Formula & Space group & System & Functional & Remark & Result & experiment \\
\hline
IrInH6 & C2 & - & r²SCAN+rVV10 & - & theoretical min. direct gap 4.03 eV; theoretical band gap including spin-orbit coupling 2.73 eV & - \\
Ba21Al40 & P31m & - & r²SCAN & - & enthalpy of formation -0.30 eV/atom & - \\
B1 ScN & - & - & MACE-MPA-0 (a learned potential that was trained on PBE), at its own relaxed structure and not DFT's & - & enthalpy of formation -1.91 eV/atom & formation enthalpy = -75 kcal/mol, or -1.63 eV/atom (298 K) \\
Ti3Zn5 & Cmmm & - & r²SCAN & - & shortest Ti–Zn bond length 2.76 Å; Ti–Ti nearest-neighbor distance 2.77 Å; Zn–Zn nearest-neighbor distance 2.77 Å & - \\
Ba3B2N4 & Immm & - & r²SCAN shifted to the HSE06 gap & - & static refractive index n(0) 2.05; high-frequency dielectric constant 4.20; n(589 nm) 2.13; long-wavelength Δn 0.215; refractive-index anisotropy at 589 nm 0.264; optical absorption edge at 1 μm⁻¹ (direct transitions only) 2.96 eV & - \\
Co2Si on SiGe(110) & - & - & r²SCAN & - & interfacial energy σ 1.21 J/m^2 & - \\
Ba3MnHf2O9 & P-3m1 & - & r²SCAN+U & - & rms vibrational amplitude of barium along a single axis at T = 298 K 0.071 Å; rms vibrational amplitude of manganese along a single axis at T = 298 K 0.052 Å; rms vibrational amplitude of hafnium along a single axis at T = 298 K 0.052 Å; rms vibrational amplitude of oxygen along a single axis at T = 298 K 0.077 Å & - \\
Fe3GeTe2 & P63/mmc & - & HSE06 & doubtful: it includes the strain energy of another functional's geometry & enthalpy of formation -0.06 eV/atom & - \\
Sc4IrCu3 & I4/mmm & I4/mmm order with 50% unlike pairs & PET-MAD-S 1.6 (machine-learned potential) & - & enthalpy of formation -0.50 eV/atom & - \\
LaRhSi2 & Cmcm & (001) facet, slab thickness = 4.2 Å & HSE06 & - & density of states N(E) averaged over approximately E_F ± 0.2 eV 0.643 states/eV per atom & - \\
Na3LiRuO5 & P-1 & - & r²SCAN & - & enthalpy of formation -1.59 eV/atom & - \\
PbFeCr2F8 & P-1 & - & r²SCAN+U & - & average volume per atom 14.0 Å3/atom & - \\
ScAm2TaO6 & P21/c & - & r²SCAN & - & hole effective mass m_h* at 2° from [100] 5.3 m0; hole eff. mass (2° from ab-plane normal) 13 m0; hole eff. mass (b direction) 17 m0 & - \\
CaLa2Cu3 & P4/mmm & - & HSE06 & - & density of states N(E) averaged over approximately E_F ± 0.2 eV 0.643 states/eV per atom & - \\
Ba2PtAuN & P4/mmm & - & r²SCAN+rVV10 & - & ε_2^inter(0.5 eV) 26; ε_2^inter(0.75 eV) 24; ε_2^inter(1 eV) 17; ε_2^inter(1.25 eV) 12; ε_2^inter(1.5 eV) 9.2; ε_2^inter(2 eV) 4.8 & - \\
C12H8Cu2N4S3 & P2/c & - & r²SCAN+rVV10 & - & number of electrons in occupied 3d states per Cu atom 9.7; occupied Cu 3d band center relative to the valence band maximum -1.48 eV; number of electrons in occupied 2p states per C atom 2.5; occupied C 2p band center relative to the valence band maximum -6.22 eV; number of electrons in occupied 2p states per N atom 3.5; occupied N 2p band center relative to the valence band maximum -5.55 eV & - \\
RbLiHfF6 & P-31c & - & r²SCAN & - & electric field gradient V_zz at F 2.49 ×10²¹ V/m²; η of the EFG at F 0.18 & - \\
hexagonal KLiSO4 & - & - & r²SCAN & - & longitudinal piezoelectric e constant maximised over direction 0.21 C/m2; longitudinal d_max 3.8 pC/N; largest shear piezoelectric strain coefficient 5.7 pC/N; magnitude of d_h 0.9 pC/N; highest longitudinal piezoelectric coefficient g 79.3 mV m/N; largest squared electromechanical coupling coefficient for thickness vibration 1.1 % & - \\
monolayer WSi2N4 on VSe2 & - & - & r²SCAN+rVV10 & - & unrelaxed W_sep 0.307 J/m^2; height of the monolayer above the substrate surface 3.396 Å; WF of the contact 5.231 eV; VL shift on addition of the two-dimensional layer -0.204 eV & - \\
Ruddlesden–Popper Ca3Mn2O7 & Cmc21 & 600 K & r²SCAN+U & - & κ_ph 2.8 W/m·K; lattice thermal conductivity κ_pure of isotopically pure material 2.8 W/m·K; lattice thermal conductivity of a polycrystal with 100 nm grains 2.4 W/m·K; lattice thermal diffusivity 0.80 mm²/s; C_V/V 3.48 MJ/(m³ K); heat-capacity-weighted mean anharmonic linewidth relative to frequency (%) 5.3 & - \\
CaLu2Au3 & P4/mmm & - & r²SCAN & - & average volume per atom 22.2 Å3/atom & - \\
MgIrF6 & R-3 & - & r²SCAN+SOC & - & magnetocrystalline anisotropy coefficient -25.4 MJ/m³; magneto-crystalline anisotropy energy E_MCA -16 meV per magnetic atom; spin magnetization μ₀M 0.12 T & - \\
Ti6SeO5 & P-62m & +2% (10-10) biaxial strain & GFN1-xTB (tight binding) & - & frequency of the lowest Γ-point optical mode (negative values denote imaginary frequencies) -150.2 cm-1 & - \\
Fm-3m Cu(110) on Fm-3m HfO2(110) & - & - & r²SCAN+rVV10 & this method failed a lab check: work of separation & ideal work of separation 1.90 J/m^2 & - \\
maricite NaFePO4 & - & - & r²SCAN+U & - & average atomic basin volume of sodium from Bader analysis 7.9 Å^3; average atomic basin volume of iron from Bader analysis 10.6 Å^3; average atomic basin volume of phosphorus from Bader analysis 2.8 Å^3; average atomic basin volume of oxygen from Bader analysis 14.7 Å^3 & - \\
TiV5W4 & P4/mmm & - & r²SCAN & - & magnetic moment 0.23 Bohr magnetons per atom & - \\
ScPd6Zn3 & P21/m & - & r²SCAN & - & theoretical electronic band gap 0.00 eV & - \\
MgSb2Se4 & C2/m & 300 K & r²SCAN+rVV10 & - & frequency at which the normalised accumulated lattice thermal conductivity reaches 50% 30 cm-1; frequency at which the normalised accumulated lattice thermal conductivity reaches 90% 97 cm-1 & - \\
CuIn3P2S2 & P-4m2 & - & r²SCAN & - & enthalpy of formation -0.49 eV/atom & - \\
LaNi2Rh3 & P6/mmm & - & r²SCAN & - & enthalpy of formation -0.36 eV/atom & - \\
PtIn2 & Fm-3m & - & PBEsol+SOC & - & superconducting critical temperature T_c at μ* = 0.10 0.10 K; superconducting critical temperature T_c at μ* = 0.16 0.00 K & - \\
PtS2Cl2 & C2/m & - & r²SCAN+rVV10 & - & S–S nearest-neighbor distance 2.09 Å; shortest Pt–Cl bond length 2.33 Å & - \\